Computed values

Compound  Space group  Method  Calculated difference between the lowest direct and fundamental band gaps (E$_{dir}$ − E$_g$) in DD-RSH-CAM [eV]
Y3In5S12  P21/m  DD-RSH-CAM with spin-orbit coupling  0.09
SiTe$_3$Y  P2$_1$/c  DD-RSH-CAM with spin-orbit coupling  0.12
beryllium nitride (Be$_3$N$_2$)  Ia-3  DD-RSH-CAM  0.00
zinc rhodium oxide (ZnRh$_2$O$_4$)  Fd-3m  DD-RSH-CAM with spin-orbit coupling  0.00
Cd4SeS3  P-43m  DD-RSH-CAM with spin-orbit coupling  0.00
ilmenite-type GeMgO$_3$  -  DD-RSH-CAM with spin-orbit coupling  0.11